Calculated properties

crystal, symmetry, case, method, result
Ag2HgSiTeSe3, Cm, -, r2SCAN+rVV10, field gradient Vzz (Ag) -6.30 ×10²¹ V/m²; field gradient's asymmetry (Ag) 0.57; field gradient Vzz (Si) 0.74 ×10²¹ V/m²; field gradient Vzz (Te) -44.1 ×10²¹ V/m²; field gradient's asymmetry (Te) 0.61
orthorhombic CuRhZr₄, "Cmmm, orthorhombic", -, DFT (r2SCAN), field gradient Vzz (Rh) -1.28 ×10²¹ V/m²; field gradient's asymmetry (Rh) 0.67; field gradient Vzz (Cu) -4.21 ×10²¹ V/m²; field gradient's asymmetry (Cu) 0.09; quadrupole coupling size (Cu) 22.4 MHz; highest NQR line (Cu) 11.2 MHz
cubic AgBr₆Cs₂Y, "Fm3̄m, cubic", -, r2SCAN+rVV10, bulk over shear modulus 2.53; longitudinal sound speed 3.06 km/s; transverse sound speed 1.56 km/s; mean sound speed 1.75 km/s; Debye temperature 159 K; minimum lattice thermal conductivity 0.32 W/(m K)
Ag2GaAlTe4, I-4, "Te vacancy, in the growth that favours it most", r2SCAN+rVV10 with HSE06 band edges, formation energy with Fermi level at valence band top (charge -4) 7.96 eV